Computed values

Crystal, Symmetry, System, Functional, Remark, Result, measured
MnTaO4, P2/c, "(011) surface, ending in O over Mn", r2SCAN+U, -, outward relaxation of surface O atoms relative to the slab center -0.11 Å, -
Au3AsSe4, "P-43m, No. 215", -, PBEsol+D3(BJ), -, density of states N(E) averaged over approximately EF ± 0.2 eV 0.572 states/eV per atom, -
Sr2IrGa2 intermetallic, "C2/m, No. 12", -, r²SCAN, "metallic, and in good metals electrons carry most of the heat", K/μ 2.17; longitudinal speed of sound 3.40 km/s; transverse elastic wave velocity vt 1.81 km/s; average sound velocity 2.03 km/s; ΘD 205 K; lower limit of lattice thermal conductivity 0.45 W/(m·K), -
Sn3IrS8, R-3m, 193Ir Mössbauer spectrum, r2SCAN+rVV10, -, isomeric shift of iridium referred to Ir metal -0.65 mm/s, -
interface between CrTc and a-ZrO2, -, -, r2SCAN with HSE06 band edges, a learned potential made the glass; doubtful, p-type Schottky barrier height 3.788 eV, -
barium copper gold fluoride BaCuAuF6, "C2, No. 5", -, HSE06, without LO-TO splitting, highest-frequency Γ mode without LO–TO splitting 553 cm-1, -
WCrRh6 intermetallic, "P4/mmm, No. 123", -, r²SCAN, -, "ħω_p (intraband, unscreened) 5.69 eV; minimum unscreened plasma energy over polarizations 5.57 eV; lowest plasmon energy 9.59 eV; LSPR quality factor −ε′/ε″ (λ = 633 nm) 0.09; percentage of solar radiation absorbed by an opaque slab 30 %; light transmittance τv of a 10 nm layer 9 %", -
ytterbium cobalt oxide Yb2Co3O8, "C2, No. 5", -, r2SCAN+U, -, minimum Co–O interatomic distance 1.84 Å; minimum Yb–O interatomic distance 2.15 Å, -
RbC3O3N7, Pca21, -, r²SCAN, -, elastic tensor component C44 8.7 GPa; elastic tensor component C55 6.3 GPa; elastic tensor component C66 7.6 GPa, -
silver zinc indium sulfide AgZn2InS4, "I-42m, No. 121", "Zn vacancy (VZn), in the growth environment that most promotes this defect", r2SCAN with HSE06 band edges, further charges may be stable, ΔEf(q = +2) with the Fermi energy at the VBM 1.72 eV; ΔEf(q = +1) with the Fermi energy at the VBM 2.30 eV; ΔEf(q = 0) with the Fermi energy at the VBM 2.21 eV; ΔEf(q = -1) with the Fermi energy at the VBM 2.61 eV; ΔEf(q = -2) with the Fermi energy at the VBM 3.65 eV, -
Li3Tl intermetallic, "Fm-3m, No. 225", pressurized to 3 GPa, r²SCAN, -, lowest optical phonon frequency at Γ (imaginary shown as negative) 212.1 cm-1, -
zirconium nickel antimonide Zr3Ni3Sb4, "I-43d, No. 220", -, r²SCAN, -, electron Fröhlich parameter αe 0.185; stabilisation energy of the electron polaron 4.3 meV; electron polaron effective mass 0.48 m₀; hole–LO-phonon Fröhlich coupling αh 0.330; hole polaron binding energy 7.7 meV; average longitudinal optical (LO) phonon energy 23 meV, -
amorphous Zr0.35Hf0.25La0.25Ti0.15O1.875, -, -, r²SCAN, a learned potential made the glass, ε(0) 22.9, -
lanthanum yttrium scandium sulfide LaY2ScS4, "P2/m, No. 10", -, r²SCAN, -, resistivity–mean free path product along the worst axis 12.3 ×10⁻¹⁶ Ω m², -
bixbyite indium oxide, "Ia-3, No. 206", F replacing O neighboring Zn replacing In (FO–ZnIn), r²SCAN, -, "ΔE relative to the closest pair (lowest found, q = 0, d = 3.83 Å) 0.39 eV; ΔE relative to the closest pair (lowest found, q = 0, d = 4.03 Å) 0.44 eV; ΔE relative to the closest pair (lowest found, q = 0, d = 4.28 Å) 0.44 eV; ΔE relative to the closest pair (lowest found, q = 0, d = 4.3 Å) 0.43 eV; ΔE relative to the closest pair (lowest found, q = 0, d = 4.31 Å) 0.41 eV; ΔE relative to the closest pair (lowest found, q = 0, d = 4.34 Å) 0.39 eV", -
cesium sodium gold fluoride Cs2NaAuF6, "I4/mmm, No. 139", -, r²SCAN, -, computed E_gap 1.8 eV, -
rock-salt chromium nitride, -, -, r²SCAN, -, E_form -0.9 eV per atom, formation enthalpy = -29.8 kcal/mol (298 K)
Bi2Se3/In2Se3-oct vdW heterojunction, -, -, HSE06 with r2SCAN's spin-orbit shift, -, computed band gap of the bottom layer 1.50 eV, -
K2UBrCl6, "P1, No. 1", -, r2SCAN+U, -, mean atomic volume 36 Å3/atom, -
Sr3Ag7In2, R-3m, -, r²SCAN, -, E_form -0.2 eV per atom, -
Bi4As2Se3, P-3m1, Ca on Bi's site, a hydrogen-like model (on r2SCAN+rVV10's band mass), a hydrogen-like estimate, acceptor ionisation energy (EA − EV) 0.00 eV; depth ΔE of the deepest defect level from the closer of Ec and Ev 0.00 eV, -
Ba2LuS3Br, "P4/nmm, No. 129", -, r2SCAN+rVV10, -, ab-plane hole mass 0.67 m₀, -
Y2Al3 intermetallic, "Cmce, No. 64", -, r²SCAN, -, bandwidth of hyperbolic dispersion 0.00 eV; average interband ε₂ between 800 and 2500 nm 31, -
MnHClF2, P21/m, -, r2SCAN+U+rVV10, -, minimum H–F interatomic distance 0.99 Å; minimum Mn–F interatomic distance 2.17 Å; minimum Mn–Cl interatomic distance 2.54 Å, -
Sc2BiTe, R3m, "neutral C interstitial, 28-atom cell", r2SCAN+SOC, -, density of states N(E) averaged over approximately EF ± 0.4 eV 0.488 states/eV per atom, -
Li5Pd intermetallic, "P-62m, No. 189", -, HSE03, -, lowest optical phonon frequency at Γ (imaginary shown as negative) 120.6 cm-1, -
TiTaWRu, P4mm, -, PBEsol, -, density of states N(E) averaged over approximately EF ± 0.2 eV 0.609 states/eV per atom; average Fermi velocity 4.531 10⁵ m/s; shear modulus (VRH average) 98.88 GPa; VRH Young's modulus 261.2 GPa; elastic stiffness coefficient c11 380.3 GPa; elastic stiffness coefficient c12 192.7 GPa, -
NbTe4(110) grown on SrGa4O7(001), -, -, r2SCAN+rVV10, -, shortest interatomic distance across the interface 2.01 Å; interface dipole (ID) -0.94 eV, -
Ba5In4Te4S7, "Imm2, No. 44", -, r²SCAN, signs depend on the cell's orientation, NLO coefficient d33 -10.4 pm/V; NLO coefficient d32 7.88 pm/V; NLO coefficient d31 0.61 pm/V, -
Ti3Cu3O, Fd-3m, -, r²SCAN, -, absorptive part ε2 of the complex permittivity for 633 nm light 18, -
"AlAs(110) grown on Sr3V2O8(01-15), lattice match 2", -, -, r2SCAN+rVV10, -, work of interfacial separation 0.946 J/m^2; shortest interatomic distance across the interface 1.83 Å; interface dipole (ID) 1.57 eV, -
vanadium lead iodide VPb2I6, "C2/m, No. 12", -, rVV10, -, lowest optical phonon frequency at Γ (imaginary shown as negative) 12.27 cm-1, -